Computed values

Calculations on the (100) surface of BaMnP (space group P4/nmm) (3.8 Å film) with r²SCAN (remark: doubtful: it includes the strain energy of another functional's geometry) yield a surface energy of 0.9 J/m2. Calculations on orthorhombic BaPdS2 (110) on monoclinic Ga2O3 (100) with r2SCAN+rVV10 yield a work of separation of 0.55 J/m², a shortest distance across of 2.96 Å and an interface dipole of -0.59 eV. Calculations on Ba3In8Bi3 (space group Immm) with r2SCAN+rVV10 yield an electrons per atom (filled shells, Ba 5p) of 6.0, a band centre from the Fermi level (filled shells, Ba 5p) of -14.10 eV, an electrons per atom (filled shells, In 5s) of 1.2, a band centre from the Fermi level (filled shells, In 5s) of -5.52 eV, an electrons per atom (filled shells, In 5p) of 2.2 and a band centre from the Fermi level (filled shells, In 5p) of -2.85 eV. Calculations on Pt replacing Cu (PtCu) in delafossite LaCuO2 (1 in 8) with HSE (remark: doubtful: it includes the strain energy of another functional's geometry) yield a substitution energy of 1.7 eV. With r²SCAN, we obtain for Tl2AgAlCl6 (space group #164) a r2SCAN gap without the coupling of 3.73 eV. Calculations on Ni2SbP (space group #62) with r2SCAN+rVV10 yield a net moment of 0.0 μB/atom. Calculations on CsPb2TiCl8 (space group P-1) with r2SCAN+U+rVV10 yield a Curie Weiss temperature of -0.041 K. With HSE, we obtain for FrLiHgTeSe (space group #20) a calculated band gap of 1.5 eV. With r²SCAN, we obtain for PdZn (space group #12) an electrons per atom (filled shells, Pd 4d) of 9.6, a band centre from the Fermi level (filled shells, Pd 4d) of -3.07 eV, an electrons per atom (filled shells, Zn 3d) of 10 and a band centre from the Fermi level (filled shells, Zn 3d) of -7.39 eV. With r2SCAN+D3(BJ), we obtain for V2S5 (space group P21/m) (+0.5% biaxial strain in the (001) plane) a lowest optical phonon at the zone centre (negative if imaginary) of 66.14 cm⁻¹. Calculations on orthorhombic Ag3Sn (001) on B2 TiRe (100) with r2SCAN+rVV10 yield a work of separation of 3.59 J/m², a shortest distance across of 2.79 Å and a contact potential of -0.29 eV. With r²SCAN, we obtain for CsPdH2 (space group #63) a permittivity at 633 nm (ε1) of 3.4 and a permittivity at 633 nm (ε2) of 0.93. With Boltzmann equation in r2SCAN+U, with Zr's mass set to 31, we obtain for ZrVO4 (space group P2/c) (temperature: 600, mass of: Zr, mass: 31.0) (remark: without scattering by spins) a lattice thermal conductivity along b at 600 K by the Boltzmann equation in r2SCAN+U, with one element's mass changed of 4.08 W/(m K) and a lattice thermal conductivity along c at 600 K by the Boltzmann equation in r2SCAN+U, with one element's mass changed of 6.21 W/(m K). Calculations on F on Te's site in Bi3SbTe6 (space group R-3m) (site 3a at 0 0 0, in the growth that favours it most) with r2SCAN+rVV10 with HSE06 band edges yield a formation energy with Fermi level at valence band top (charge +1) of 0.90 eV, a formation energy with Fermi level at valence band top (charge 0) of 1.58 eV and a formation energy with Fermi level at valence band top (charge -1) of 2.02 eV. Calculations on AgAl5Po8 (space group C2) with r2SCAN+rVV10 yield a states at Fermi level with spin-orbit coupling of 0.005 per eV per atom. Calculations on Zr5ZnSb3 (space group P63/mcm) with PBEsol+SOC yield a resistivity at 300 K (a) of 61 μΩ cm and a resistivity at 300 K (c) of 38 μΩ cm. Calculations on diffusion of interstitial Hf in Si (q = 0, unpaired electrons: 2) with r²SCAN (remark: If the spin changes on the way, to 0 unpaired electrons, the barrier in HSE06 could be as low as 2.17 eV) yield a migration barrier (in all three dimensions) of 2.26 eV. With r2SCAN+U+rVV10, we obtain for CsRb2VCl6 (space group #11) an electrons per atom (filled shells, Cl 3p) of 5.6 and a band centre from the valence band top (filled shells, Cl 3p) of -2.10 eV. With r2SCAN+U, we obtain for MnTiO3-II a mean Bader basin volume (Mn) of 9.9 Å³, a mean Bader basin volume (Ti) of 7.0 Å³ and a mean Bader basin volume (O) of 12.3 Å³. Calculations on Mn5Pb2Al (space group I4/mmm) with r2SCAN-L yield a net moment of 1.7 μB/atom. With r²SCAN, we obtain for Y5As4S (space group #71) a states at the Fermi level of 0.18 per eV per atom. With r2SCAN with HSE06 band edges, we obtain for F replacing O (FO) in InGeO3 (space group #162) (remark: further charges may be stable) a unpaired electrons (charge +1) of 0.00 and a unpaired electrons (charge 0) of 1. Calculations on CsKCdS2 (space group #156) with GGA-PBEsol (remark: doubtful) yield a mean electronic relative permittivity of 5.168 and a long-wavelength refractive index (mean over directions) of 2.273. Calculations on Bi2ClF5 (space group #71) with an optimally tuned hybrid (PBE-based, with a spin-orbit correction) yield a calculated excess of the least direct gap over the band gap, by the optimally tuned hybrid of 0.04 eV.